Formula & Space group & System & Functional & Remark & Result \\
\hline
BeCdTe$_2$ & I-42d, tetragonal & - & HSE06+D3 & - & calculated VBM–CBM gap 2.6 eV \\
F$_6$KSe & R-3m, rhombohedral & - & r²SCAN & - & formation enthalpy -2.1 eV atom⁻¹ \\
Al$_5$C$_3$N & P6$_3$/mmc, hexagonal & absolute temperature 600 K & r²SCAN & - & lattice thermal conductivity (κ$_l$) along [100] 8.2 W m⁻¹ K⁻¹; lattice thermal conductivity along the b axis 8.2 W m⁻¹ K⁻¹; c-axis lattice thermal conductivity 7.7 W m⁻¹ K⁻¹ \\
Ca$_5$MnS$_6$ & C2/m, monoclinic & - & r²SCAN & without LO-TO splitting & top zone-centre optical mode 283 1/cm \\
BBa$_2$Pd$_6$Sn & R-3m, rhombohedral & - & r²SCAN & - & size of the B NMR quadrupolar coupling C$_Q$ 0.204 MHz; highest ν$_{NQR}$(B) 0.102 MHz \\
pseudobrookite Ga$_2$O$_5$Ti & - & free carriers (electrons) & r2SCAN+SOC & - & thermoelectric power at 900 K and a carrier density of 1e+18 cm⁻³ -752 μV/K; thermoelectric power at 900 K and a carrier density of 1e+19 cm⁻³ -554 μV/K; thermoelectric power at 900 K and a carrier density of 1e+20 cm⁻³ -359 μV/K; thermoelectric power at 900 K and a carrier density of 1e+21 cm⁻³ -186 μV/K \\
Br$_6$GdTl$_3$ & C2, monoclinic & Mössbauer hyperfine parameters of 155Gd & r2SCAN+rVV10 & - & gadolinium isomer shift δ$_{IS}$ (rel. to source in SmPd$_3$ matrix) 0.53 mm/s; Gd quadrupole coupling constant 0.45 mm/s; main component V$_{zz}$ of the EFG tensor at Gd 1.03 ×10²¹ V/m²; quadrupole asymmetry parameter for gadolinium 0.82 \\
TbPO4 & I41/amd & - & r²SCAN & - & mean net atomic charge of Tb from Bader analysis 2.31 e; mean net atomic charge of P from Bader analysis 3.88 e; mean net atomic charge of O from Bader analysis -1.55 e \\
CdGa$_4$P$_4$S & R3m, rhombohedral & temperature: 300 & r²SCAN & - & maximum directional lattice thermal conductivity at 300 K from the Boltzmann transport equation with r2SCAN 28.95 W m⁻¹ K⁻¹; direction-averaged phonon thermal conductivity of the isotopically pure crystal at 300 K from the Boltzmann transport equation with r2SCAN 24.46 W m⁻¹ K⁻¹; fractional four-phonon contribution to the inverse lifetime of heat-carrying phonons at 300 K from Boltzmann transport theory at the r2SCAN level 13.8 %; phonon mean free path at which the normalized cumulative κ$_L$ reaches 0.5 (BTE with r2SCAN, T = 300 K) 144.8 nm; r2SCAN phonon thermal conductivity in the a direction at 300 K from Boltzmann transport theory 28.95 W m⁻¹ K⁻¹; κ$_{lat}$,b (300 K, BTE, r2SCAN) 28.95 W m⁻¹ K⁻¹ \\
CaS$_4$Sc$_2$ & Fd-3m, cubic & - & r²SCAN & - & mean net atomic charge of Ca from Bader analysis 1.53 e; mean net atomic charge of Sc from Bader analysis 1.91 e; mean net atomic charge of S from Bader analysis -1.34 e \\
AgOPTh & P4/nmm, tetragonal & p-type conduction & HSE06+SOC & - & thermoelectric power at 900 K and a carrier density of 1e+18 cm⁻³ 8 μV/K; thermoelectric power at 900 K and a carrier density of 1e+19 cm⁻³ 235 μV/K; thermoelectric power at 900 K and a carrier density of 1e+20 cm⁻³ 155 μV/K \\
C$_{15}$H$_{18}$O$_3$ & C2, monoclinic & - & HSE06 & - & calculated direct band gap 3.09 eV; calculated E$_{gap}$ with SO coupling 3.06 eV \\
RhTiZn$_2$ & F-43m, cubic & - & r²SCAN & - & optical dielectric constant (real part, 633 nm) 0.62; ε$_2$ at 633 nm 27 \\
AgCu$_2$PS$_4$ & I-42m, tetragonal & - & r²SCAN & - & highest phonon frequency ω$_{max}$ 508 1/cm; highest LO phonon frequency at Γ 506 1/cm; average phonon frequency 217 1/cm; Debye temp. (from avg. phonon frequency) 416 K; widest gap in the phonon density of states 92 1/cm; zero-point energy 40.3 meV/atom \\
AlOs$_3$Si$_2$ & P4/mmm, tetragonal & - & r²SCAN & - & lightness in the CIE L*a*b* color space 58; a* value -7; CIELAB b* -15; CIELAB chroma C* 17 \\
AlK$_2$O$_6$Ta & Fm-3m, cubic & -3% [001] uniaxial strain & HISS & - & density of states within about 0.2 eV of the Fermi energy 0.434 states/eV per atom; strain energy per atom 9.533 meV/atom; uniaxial stress σ (positive in tension) -9.375 GPa \\
InO$_6$SbZn$_2$ & R3, rhombohedral & absolute temperature 300 K & r²SCAN & - & wavenumber below which modes carry 50% of the heat in a polycrystal with 100 nm grains 78 1/cm; wavenumber below which modes carry 90% of the heat in a polycrystal with 100 nm grains 214 1/cm \\
LaSb$_5$Y$_4$ & Immm, orthorhombic & - & HSE06 & - & calculated VBM–CBM gap 0.0 eV \\
Ba$_2$LiN$_4$Re & P2$_1$/m, monoclinic & molybdenum substitutional on rhenium (Mo$_{\mathrm{Re}}$) & r2SCAN with HSE06 band edges & - & ZPL position for electron capture by a center of charge 0 1.87 eV; Franck-Condon shift d$_{FC}$ for capture of an electron by a center of charge 0 0.54 eV; average vibrational quantum for electron capture by a centre of charge 0 50 meV; S (Huang–Rhys, lower bound) for e⁻ capture at q = 0 10.9; emission peak energy for radiative electron capture in charge state 0 1.33 eV \\
Cu$_2$MoSe$_4$ & I-42m, tetragonal & nanosheet, layer count 4 & rVV10 & - & cleavage energy E$_{cl}$ 0.4 J m-2 \\
Bi$_2$O$_4$TeY & P4/mmm, tetragonal & - & r²SCAN & - & C11 137 GPa; C12 94.5 GPa; C13 29.6 GPa; C33 77.7 GPa; C44 23.2 GPa; C66 77.4 GPa \\
Cu$_7$Si$_2$ & P-3m1, trigonal & - & r²SCAN & - & imaginary dielectric function ε$_2$ (interband only) at 0.5 eV 37; imaginary dielectric function ε$_2$ (interband only) at 0.75 eV 18; imaginary dielectric function ε$_2$ (interband only) at 1 eV 11; imaginary dielectric function ε$_2$ (interband only) at 1.25 eV 5.8; imaginary dielectric function ε$_2$ (interband only) at 1.5 eV 4.1; imaginary dielectric function ε$_2$ (interband only) at 2 eV 6.2 \\
(010)-oriented MgNb$_2$O$_4$ surface & Pbcm, orthorhombic & terminated by a half layer of Mg over 2 O & r²SCAN & - & perpendicular relaxation of the outermost magnesium atoms away from the slab's central plane -0.29 Å \\
selenious anhydride & P2$_1$2$_1$2$_1$, orthorhombic & p-type conduction & HSE06+SOC & The holes are so heavy that they may hop rather than move in bands, which the calculation assumes & thermoelectric power at 600 K and a carrier density of 1e+18 cm⁻³ 859 μV/K; thermoelectric power at 600 K and a carrier density of 1e+19 cm⁻³ 660 μV/K; thermoelectric power at 600 K and a carrier density of 1e+20 cm⁻³ 462 μV/K; thermoelectric power at 600 K and a carrier density of 1e+21 cm⁻³ 262 μV/K \\
BaAu2SiS4 & I222 & at 600 K & r2SCAN+rVV10 & - & lattice contribution to the thermal conductivity 0.79 W m⁻¹ K⁻¹; isotopically pure κ$_{ph}$ 0.80 W m⁻¹ K⁻¹; κ$_L$ at 100 nm grain size 0.69 W m⁻¹ K⁻¹; lattice component of thermal diffusivity 0.48 mm²/s; constant-volume volumetric heat capacity ρc_v 1.67 MJ/(m³ K); heat-capacity-weighted relative anharmonic linewidth (% of phonon frequency) 6.7 \\
ClCoF & P2$_1$/m, monoclinic & - & r2SCAN+rVV10 & - & formation enthalpy -1.6 eV atom⁻¹ \\
HfMnPd & I4mm, tetragonal & - & BEEF-vdW & not the ground state & formation enthalpy -0.3 eV atom⁻¹ \\
MoNbO$_2$ & Pmn2$_1$, orthorhombic & - & r²SCAN & - & formation enthalpy -2.0 eV atom⁻¹ \\
RbLuO2 & P63/mmc & - & r²SCAN & - & energy separation between the two highest valence bands 0.00 eV \\
La$_5$Se$_6$Y & C2/m, monoclinic & - & r2SCAN+rVV10 & - & C46 32.2 GPa \\
post-perovskite magnesium metagermanate & Cmcm, orthorhombic & chromium substitutional on magnesium (Cr$_{\mathrm{Mg}}$) & r2SCAN with HSE06 band edges & further charges may be stable & number of unpaired electrons (q = +3) 1; number of unpaired electrons (q = +2) 2; number of unpaired electrons (q = +1) 3; number of unpaired electrons (q = 0) 4 \\
Mo4Ru5Al & P4/mmm & - & PBEsol & - & V/N 14 Å³ per atom \\